Simulation summary

PdNi in I4_1/amd, #141 | EAM (force field) | lowest optical phonon at the zone centre (negative if imaginary) 151.2 cm⁻¹
α-trimagnesium diantimonide, [11-20] axis strained uniaxially by -0.5% | PBEsol | mean transverse strain 0.163 %
BiI2Br in C2/m, #12 | HSE06 | calculated band gap 2.21 eV
kotulskite (palladium monotelluride) in P6_3/mmc, #194, uniaxial strain ∥ [0001]: -3.6%, transverse dimensions constant | PBE+SOC | density of states within about 0.2 eV of the Fermi level 0.495 states/eV per atom | mean Fermi velocity 5.772 10⁵ m/s
AgBaSb in P6_3/mmc, #194 | r²SCAN+rVV10 | density 6.52 g/cm³ | energy above competing phases -107 meV/atom | cohesive energy 3.66 eV/atom
MnCoO3 in R3c, #161 | r²SCAN+U | spin polarisation of a current along its best direction 0.0 % | largest altermagnetic splitting 0.00 eV | mean altermagnetic splitting 0.000 eV | lead of the best altermagnetic order over the best other -4.7 meV per magnetic atom
ReMnHg2O6 in Fm-3m, #225 | PBE (remark: not the ground state) | density 9.907 g/cm³ | mean distance to the nearest neighbour 2.100 Å | lattice constant a 7.910 Å | mean distance from Re to its 6 nearest neighbours 1.908 Å | mean distance from Mn to its 6 nearest neighbours 2.047 Å
KCO in I4/mmm, #139 | r2SCAN | calculated band gap 2.86 eV